Simulation summary

r2SCAN+U with independent particles and HSE06's gap, at 589 nm predicts that CuMnVO$_4$ [Cmcm] (gap: HSE06, wavelength: 589, thickness: 500) has a n at 589 nm (for ħω < direct E$_g$) of 2.67 and a birefringence Δn at 589 nm for a photon energy below the direct gap of 0.684.